DFT results

formula & space group & functional & result \\
\hline
NpNaO$_3$ & Cc & DFT-r2SCAN & volume of the unit cell 286.0 Å³; number of formula units Z 4; volume per atom 14.30 Å³ \\
Cd$_2$BaK$_2$H$_8$ & R$\bar{3}$m & DFT-r2SCAN & volume of the unit cell (hexagonal axes) 642.3 Å³; number of atoms in the cell 39 \\
CoPdSi4 & R-3m & DFT-PBE & volume of the unit cell (hexagonal axes) 519.6 Å³; number of atoms in the cell 36 \\
Cd2CoTeO6 & P21/c & DFT-r2SCAN & volume of the unit cell (20 atoms) 230.8 Å³ \\
lonsdaleite Si & - & LAK & volume of the unit cell (4 atoms) 81.52 Å³ \\
SnTaMoSe$_6$ & P3m1 & SCAN+rVV10 & volume of the unit cell 206.7 Å³; number of formula units Z 1 \\
NaSbW$_2$O$_8$ & I$\bar{4}$ & DFT-HSE06 & volume of the unit cell (Z = 2) 309.4 Å³ \\
Y2FeCo3 & R-3m & MS2 & volume of the unit cell (hexagonal axes) 276.2 Å³; number of atoms in the cell 18 \\
BTe & P$\bar{3}$m1 & PET-OMat-S+D3(BJ) (machine-learned potential) & volume of the unit cell 80.72 Å³; number of formula units Z 2 \\
NbSmO$_4$ & C2/c & DFT-r2SCAN & volume of the unit cell (24 atoms) 310.6 Å³ \\
Sn$_2$Pb$_2$MgS$_5$ & R3m & DFT-r2SCAN & volume of the unit cell (hexagonal axes) 720.9 Å³; number of atoms in the cell 30 \\
NiZnNbTa & P4mm & DFT (LDA) & volume of the unit cell 56.78 Å³; number of formula units Z 1; volume per atom 14.20 Å³ \\
Ba2ZrTiO6 & P4/mmm & DFT-PBEsol & volume of the unit cell 135.5 Å³; number of formula units Z 1 \\
α-cristobalite GeO2 & P41212 & DFT-HSE06 & volume of the unit cell (12 atoms) 187.5 Å³; volume per atom 15.63 Å³ \\
ZrCaN$_2$ & I$\bar{4}$2d & OFR2 & volume of the unit cell (Z = 4) 261.1 Å³ \\
Mn$_3$SrO$_4$ & Cmmm & MACE-MPA-0 (machine-learned potential) & volume of the unit cell (Z = 2) 245.8 Å³ \\
ZnIr$_5$NiLi$_3$ & Cm & DFT-PBEsol & volume of the unit cell (Z = 2) 259.8 Å³ \\
Au3InBi & P2/m & DFT-PBEsol & volume of the unit cell 223.1 Å³; number of formula units Z 2 \\
PbSnCdBeAs$_4$ & C2 & DFT-r2SCAN & volume of the unit cell (Z = 2) 413.7 Å³; volume per atom 25.86 Å³ \\
Al$_2$NiCo & P4/mmm & DFT-PBE & volume of the unit cell 47.62 Å³; number of atoms in the cell 4 \\
Li2HgI4 & P-42m & PET-OMat-S (machine-learned potential) & volume of the unit cell (7 atoms) 269.6 Å³ \\
CdHgTi$_4$N$_2$ & P$\bar{6}$m2 & DFT-r2SCAN & volume of the unit cell 113.8 Å³; number of formula units Z 1 \\
vacancy-ordered double perovskite Rb2SnBr6 & Fm-3m & PET-OMat-S (machine-learned potential) & volume of the unit cell 1342 Å³; number of formula units Z 4 \\
Hf$_3$B$_4$ & Immm & DFT-r2SCAN & volume of the unit cell 162.4 Å³; number of atoms in the cell 14; volume per atom 11.60 Å³ \\
Ta$_2$MgB$_6$ & P6/mmm & DFT-r2SCAN & volume of the unit cell 83.52 Å³; number of formula units Z 1 \\
Al$_4$CdP$_4$Te & R3m & mBEEF & volume of the unit cell (hexagonal axes, Z = 3) 679.0 Å³ \\
Mo$_2$WNb & P2/m & DFT-PBE & volume of the unit cell 65.51 Å³; number of atoms in the cell 4 \\
CoPtCu10 & C2/m & EAM (force field) & volume of the unit cell (Z = 2) 279.3 Å³ \\
PuCuKTeS$_2$ & P2$_1$/m & r2SCAN+rVV10 & volume of the unit cell 316.2 Å³; number of formula units Z 2 \\
Ag$_3$CsSe$_2$ & C2/m & r2SCAN+rVV10 & volume of the unit cell (Z = 4) 615.6 Å³ \\
Zn$_4$Pd & Immm & BEEF-vdW & volume of the unit cell (10 atoms) 152.2 Å³ \\
BaMg4SiSb2 & R-3m & DFT-r2SCAN & volume of the unit cell (hexagonal axes, Z = 3) 676.1 Å³ \\